First-principles data

## ordered AlP0.25As0.25Sb0.5 [P3m1, trigonal]
rev-vdW-DF2 results
cell volume V: 207.9 Å³
number of atoms in the cell: 8

## hexagonal tantalum diboride
LDA results
unit-cell volume (Z = 1): 26.53 Å³
volume per atom: 8.844 Å³